According to WC, Al2BaTe4 (Cccm) (remark: doubtful: it includes the strain energy of another functional's geometry) has a formation energy of -0.9 eV per atom.
At the rMS-RPBEl level, Ru5NbSi4 (P4/mmm) shows a formation energy of -0.6 eV per atom.
According to DFT-HSE06, Ag3B5O9 (C2) has a formation energy of -1.9 eV per atom.
According to PET-OMat-S (machine-learned potential), BiBa3AsS8 (P3m1) has a formation energy of -0.9 eV per atom.
According to OFR2, GePb2C2Sn (I-4m2) (remark: doubtful: it includes the strain energy of another functional's geometry) has a formation energy of 0.9 eV per atom.
At the optB88-vdW level, As2Se5 (C2/m) (remark: doubtful: it includes the strain energy of another functional's geometry) shows a formation energy of 0.0 eV per atom.
According to DFT-r2SCAN, TcW5TaO21 (P1) has a formation energy of -2.2 eV per atom.
According to DFT-r2SCAN, V2CoRh3 (Cmmm) has a formation energy of -0.3 eV per atom.
According to DFT-r2SCAN, monoclinic CePO4 has a formation energy of -3.2 eV per atom. When it is measured, the formation enthalpy is -464.6 kcal/mol, or -3.358 eV/atom (monazite).
According to r²SCAN+U, Pa2NiO6 (P321) has a formation energy of -3.3 eV per atom.
At the DFT-r2SCAN level, PbO2 (P-3m1) shows a formation energy of -0.8 eV per atom. Measurements on PbO2 (tetragonal, P42/mnm) find a formation enthalpy of -277 kJ/mol, or -0.957 eV/atom.
According to DFT-r2SCAN, GaSiO3 (P-31m) has a formation energy of -2.5 eV per atom.
At the BEEF-vdW level, IrAlTa3Zr3 (R32) (2:2 superlattice) shows a formation energy of -0.3 eV per atom.
According to r²SCAN+U, K2V3O8 (P4bm) has a formation energy of -2.5 eV per atom.
At the r²SCAN+D3(BJ) level, InCu2CaS4 (I-42m) shows a formation energy of -1.0 eV per atom.
According to rev-vdW-DF2, Mo2S3 (P21/m) has a formation energy of -0.8 eV per atom. Experimentally, Mo2S3 (P21/m) has a formation enthalpy of -407 kJ/mol.
At the DFT (LDA) level, Al3Ga2O8 (C2/m) shows a formation energy of -2.9 eV per atom.
At the r²SCAN+SOC level, SbGa4As5 (R3m) (remark: doubtful: it includes the strain energy of another functional's geometry) shows a formation energy of -0.2 eV per atom.
At the BEEF-vdW level, Ni3PtPd3Al (C2/c) (remark: doubtful: it includes the strain energy of another functional's geometry) shows a formation energy of -0.2 eV per atom.
According to DFT-r2SCAN, a random substitutional alloy of MnPt1−xIrx (x = 0.75) (P4/mmm) has a formation energy of -0.5 eV per atom.
At the DFT-r2SCAN level, Ti2Hf2N3 (C2/m) shows a formation energy of -1.7 eV per atom.
At the DFT-r2SCAN level, OsRb4O4 (C2/m) shows a formation energy of -1.4 eV per atom.
At the DFT-r2SCAN level, K2CuAuCl6 (I4/mmm) shows a formation energy of -1.3 eV per atom.
According to r²SCAN+U, UAgF6 (P42/mcm) has a formation energy of -3.1 eV per atom.
According to DFT-r2SCAN, KC3ON4H (P21/c) has a formation energy of -0.5 eV per atom.
According to DFT-HSE06, Sn2CdS3 (Cmcm) (remark: doubtful: it includes the strain energy of another functional's geometry) has a formation energy of -0.4 eV per atom.
According to r²SCAN+rVV10, Pu2BaCl8 (P-1) has a formation energy of -2.6 eV per atom.
According to DFT-HSE06, tetragonal WMgSr2O6 has a formation energy of -2.8 eV per atom.
According to r²SCAN+rVV10, VCoSe4 (Cm) has a formation energy of -0.6 eV per atom.
According to r²SCAN+rVV10, PbS2C2N2 (C2/c) has a formation energy of 0.0 eV per atom. Experimentally, it has a formation enthalpy of 27.5 kcal/mol (298 K).
At the r²SCAN+SOC level, Mo8NbTa2 (C2/m) (remark: doubtful: it includes the strain energy of another functional's geometry) shows a formation energy of -0.1 eV per atom.
At the DFT-HSE06 level, MgTeO4 (P2/c) shows a formation energy of -1.6 eV per atom.